Computed values

tetragonal Cu4Si (space group No. 87) by r2SCAN+SOC -> cell volume 115.5 Å³, number of atoms in the cell 10
SrCaO2 (space group P-4m2) by PBEsol+D3 -> cell volume V 75.94 Å³, number of atoms in the cell 4
B5PAs3Sb (space group R3m) by r2SCAN+D3(BJ)-ATM -> unit cell volume (hexagonal axes) 420.3 Å³, number of formula units Z 3
rhombohedral Bi2Se3 (space group No. 166) by r2SCAN0 -> unit cell volume (hexagonal axes) 447.6 Å³, number of atoms in the cell 15
rhombohedral BaPtSi2 (space group No. 166) by r²SCAN -> volume of the unit cell (hexagonal axes, Z = 3) 268.6 Å³
orthorhombic In4GaSb5 (space group No. 44) by PET-OMAD-S (machine-learned potential) -> volume of the conventional unit cell (20 atoms) 666.4 Å³
cubic LiPdPtZn (space group No. 216) by r²SCAN -> unit cell volume (16 atoms) 213.9 Å³
Pb(IO3)2 (space group P21/c) by r²SCAN -> conventional cell volume 588.2 Å³, number of formula units Z 4
tetragonal WIr2Cu (space group No. 123) by GGA-PBEsol -> cell volume (4 atoms) 55.27 Å³
monoclinic GeSnO4 (space group No. 14) by PET-OMAD-S+D3(BJ) (machine-learned potential) -> unit cell volume 127.0 Å³, number of formula units Z 2
RbHfBr3 (space group P63/mmc) by LDA -> volume of the unit cell 280.1 Å³, number of formula units Z 2
rhombohedral NaAl3 (space group No. 166) by r²SCAN -> unit-cell volume (hexagonal axes) 726.1 Å³, number of atoms in the cell 36
orthorhombic Si3Ge2C (space group No. 36) by vdW-DF3-opt1 -> cell volume V 402.5 Å³, number of formula units Z 4
hexagonal Ti3Fe2Si3 (space group No. 193) by GGA-PBE -> cell volume V (Z = 2) 214.1 Å³
hexagonal Ba3PBi (space group No. 187) by PBE+D3(BJ) -> volume of the unit cell (Z = 1) 240.6 Å³
tetragonal BaAg2GeS4 (space group No. 121) by r2SCAN+rVV10 -> volume of the unit cell (Z = 2) 371.4 Å³
tetragonal Ta6CrRu (space group No. 139) by r2SCAN+rVV10 -> volume of the unit cell 263.3 Å³, number of atoms in the cell 16
orthorhombic SrCa5V4O14 (space group No. 38) by PET-OMAD-S (machine-learned potential) -> conventional cell volume 544.6 Å³, number of formula units Z 2, volume per atom 11.35 Å³
orthorhombic SiGe (space group No. 51) by GFN1-xTB (tight binding) -> volume of the conventional unit cell (4 atoms) 92.42 Å³
orthorhombic Si6O11Cl2 (space group No. 42) by GGA-PBE -> cell volume 1468 Å³, number of atoms in the cell 76, volume per atom 19.32 Å³
In2PAs (space group R3m) by MACE-MPA-0 (machine-learned potential) -> unit cell volume (hexagonal axes) 675.2 Å³, number of formula units Z 6
trigonal Sb2Se3 (space group No. 164) by r2SCAN+D3(BJ) -> unit cell volume 137.8 Å³, number of atoms in the cell 5
fluorite-type SnO2 by rSCAN -> unit cell volume 129.0 Å³, number of formula units Z 4, volume per atom 10.75 Å³
rhombohedral Fe7IrO12 (space group No. 146) by r2SCAN+U -> cell volume V (hexagonal axes, Z = 3) 616.2 Å³